r2SCAN+rVV10 predicts that Cs2OsBr5Cl [I4mm] has a unit cell volume (18 atoms) of 585.4 Å³.
rev-vdW-DF2 predicts that NaCl-type SrS has a unit cell volume (Z = 4) of 219.0 Å³.
DFT (PBEsol) gives ZnCdS2 [P-4m2] a unit cell volume of 87.47 Å³ and a number of formula units Z of 1.
DFT (r2SCAN) gives orthorhombic AgTaS₃ [Cmcm, orthorhombic] a unit cell volume (Z = 4) of 372.4 Å³ and a volume per atom of 18.62 Å³.
r2SCAN+rVV10 predicts that monoclinic KLuCl₄ [P2/c, monoclinic] has a unit cell volume of 356.4 Å³ and a number of formula units Z of 2.
DFT-LDA predicts that Ni2In-type MnPtGa has a unit cell volume of 82.14 Å³ and a number of formula units Z of 2.
MACE-MPA-0 (machine-learned potential) gives orthorhombic MgNiSi [Pnma, orthorhombic] a unit cell volume of 171.5 Å³, a number of formula units Z of 4 and a volume per atom of 14.29 Å³.
PBE+D3(BJ) predicts that trigonal H₂Sb₂TiO₆ [P3̄m1, trigonal] has a unit cell volume (Z = 1) of 159.2 Å³ and a volume per atom of 14.47 Å³.